Formula  Space group  System  Functional  Remark  κL,a [W m-1 K-1]  κph ∥ b [W m-1 K-1]  κL along c [W m-1 K-1]
orthorhombic VSe5  Cmcm, orthorhombic  at 600 K  r²SCAN+rVV10  metallic, and in good metals electrons carry most of the heat; the lattice part leaves out scattering by electrons, so may be too high  4.1  0.55  1.9